Calculated properties

At the r²SCAN level, ordered InSb0.5As0.5 (P4/mmm) shows a unit-cell volume of 102.6 Å³ and a number of atoms in the cell of 4.

According to LDA, ordered TiSi0.5Ge0.5 (Pmmm) has a conventional cell volume (4 atoms) of 58.25 Å³ and a volume per atom of 14.56 Å³.

According to r2SCAN+U, Li4CrF6 (Cmmm) has a unit cell volume (Z = 2) of 218.2 Å³ and a volume per atom of 9.920 Å³.

According to r²SCAN, CsTi3O3 (C2/m) has a unit-cell volume of 682.9 Å³, a number of atoms in the cell of 28 and a volume per atom of 24.39 Å³.

At the r2SCAN+rVV10 level, Mg2Ni3Sn2 (R3m) shows a conventional cell volume (hexagonal axes, 21 atoms) of 331.8 Å³.

At the r²SCAN level, LaPtIn (P-62m) shows a volume of the conventional unit cell of 216.1 Å³ and a number of atoms in the cell of 9.

According to r²SCAN, CdSe (P3221) has a unit cell volume of 151.4 Å³, a number of formula units Z of 3 and a volume per atom of 25.23 Å³.

According to GGA-PBE, InN (F-43m) has a conventional cell volume of 128.9 Å³, a number of formula units Z of 4 and a volume per atom of 16.12 Å³.